Calculated properties

r²SCAN+U predicts that Mg3FeSi2O8 (P21/c) has a bulk over shear modulus of 1.76, a longitudinal sound speed of 8.15 km/s, a transverse sound speed of 4.63 km/s, a mean sound speed of 5.15 km/s, a Debye temperature of 700 K and a minimum lattice thermal conductivity of 2.0 W/(m K).
r2SCAN meta-GGA gives TaFeGe (Pnma) (remark: metallic, and in good metals electrons carry most of the heat) a bulk over shear modulus of 2.13, a longitudinal sound speed of 5.05 km/s, a transverse sound speed of 2.71 km/s, a mean sound speed of 3.03 km/s, a Debye temperature of 370 K and a minimum lattice thermal conductivity of 0.98 W/(m K).
r²SCAN+rVV10 predicts that Ga1 In1 Te3 (Cc, #9) has a bulk over shear modulus of 1.79, a longitudinal sound speed of 2.94 km/s, a transverse sound speed of 1.67 km/s, a mean sound speed of 1.85 km/s, a Debye temperature of 171 K and a minimum lattice thermal conductivity of 0.34 W/(m K).
r2SCAN meta-GGA predicts that Sr3Pt2Sn3 (Cmcm) (remark: metallic, and in good metals electrons carry most of the heat) has a bulk over shear modulus of 2.26, a longitudinal sound speed of 3.37 km/s, a transverse sound speed of 1.78 km/s, a mean sound speed of 1.99 km/s, a Debye temperature of 197 K and a minimum lattice thermal conductivity of 0.43 W/(m K).
r2SCAN meta-GGA predicts that As1 Co2 Sb1 (Pmmn, #59) (remark: metallic, and in good metals electrons carry most of the heat) has a bulk over shear modulus of 1.71, a longitudinal sound speed of 5.08 km/s, a transverse sound speed of 2.91 km/s, a mean sound speed of 3.24 km/s, a Debye temperature of 390 K and a minimum lattice thermal conductivity of 0.99 W/(m K).
r2SCAN meta-GGA gives Ag1 Ca1 O8 W2 (P-1, #2) a bulk over shear modulus of 1.93, a longitudinal sound speed of 4.47 km/s, a transverse sound speed of 2.47 km/s, a mean sound speed of 2.76 km/s, a Debye temperature of 349 K and a minimum lattice thermal conductivity of 0.95 W/(m K).
r2SCAN meta-GGA gives Mo1 Pd1 Ti6 (I4/mmm, #139) (remark: metallic, and in good metals electrons carry most of the heat) a bulk over shear modulus of 2.70, a longitudinal sound speed of 5.65 km/s, a transverse sound speed of 2.81 km/s, a mean sound speed of 3.16 km/s, a Debye temperature of 370 K and a minimum lattice thermal conductivity of 0.97 W/(m K).
r2SCAN meta-GGA gives Ca1 Rh2 Sr1 Zn1 (Imm2, #44) (remark: metallic, and in good metals electrons carry most of the heat) a bulk over shear modulus of 2.62, a longitudinal sound speed of 4.24 km/s, a transverse sound speed of 2.14 km/s, a mean sound speed of 2.39 km/s, a Debye temperature of 257 K and a minimum lattice thermal conductivity of 0.62 W/(m K).
r²SCAN+rVV10 predicts that Ba1 Ca1 In1 N1 (Cmcm, #63) (remark: metallic, and in good metals electrons carry most of the heat) has a bulk over shear modulus of 1.73, a longitudinal sound speed of 3.76 km/s, a transverse sound speed of 2.15 km/s, a mean sound speed of 2.39 km/s, a Debye temperature of 238 K and a minimum lattice thermal conductivity of 0.50 W/(m K).
r2SCAN meta-GGA predicts that Bi1 Cu1 Ge1 Y2 (P63/mmc, #194) (remark: metallic, and in good metals electrons carry most of the heat) has a bulk over shear modulus of 1.63, a longitudinal sound speed of 4.41 km/s, a transverse sound speed of 2.56 km/s, a mean sound speed of 2.84 km/s, a Debye temperature of 294 K and a minimum lattice thermal conductivity of 0.64 W/(m K).
r²SCAN+rVV10 predicts that NaCl-type LaP has a bulk over shear modulus of 1.61, a longitudinal sound speed of 5.30 km/s, a transverse sound speed of 3.09 km/s, a mean sound speed of 3.43 km/s, a Debye temperature of 338 K and a minimum lattice thermal conductivity of 0.70 W/(m K).
r²SCAN+rVV10 predicts that C14H8AgN5 (C2/c, #15) has a bulk over shear modulus of 2.53, a longitudinal sound speed of 4.09 km/s, a transverse sound speed of 2.08 km/s, a mean sound speed of 2.33 km/s, a Debye temperature of 316 K and a minimum lattice thermal conductivity of 0.95 W/(m K).
r2SCAN meta-GGA predicts that Y2Ag2Se3S (Cm) has a bulk over shear modulus of 2.12, a longitudinal sound speed of 4.18 km/s, a transverse sound speed of 2.25 km/s, a mean sound speed of 2.51 km/s, a Debye temperature of 260 K and a minimum lattice thermal conductivity of 0.58 W/(m K).
r2SCAN meta-GGA predicts that Al1 Ca2 Cu1 O5 (Ima2, #46) has a bulk over shear modulus of 2.03, a longitudinal sound speed of 7.67 km/s, a transverse sound speed of 4.18 km/s, a mean sound speed of 4.66 km/s, a Debye temperature of 613 K and a minimum lattice thermal conductivity of 1.7 W/(m K).
r2SCAN meta-GGA predicts that Ge4 La2 Pt1 Rh3 (P-4m2, #115) (remark: metallic, and in good metals electrons carry most of the heat) has a bulk over shear modulus of 3.48, a longitudinal sound speed of 4.53 km/s, a transverse sound speed of 2.06 km/s, a mean sound speed of 2.33 km/s, a Debye temperature of 261 K and a minimum lattice thermal conductivity of 0.68 W/(m K).
r2SCAN meta-GGA gives Ca2Pt2Al3Sn (Cm) (remark: metallic, and in good metals electrons carry most of the heat) a bulk over shear modulus of 1.56, a longitudinal sound speed of 4.44 km/s, a transverse sound speed of 2.61 km/s, a mean sound speed of 2.89 km/s, a Debye temperature of 315 K and a minimum lattice thermal conductivity of 0.72 W/(m K).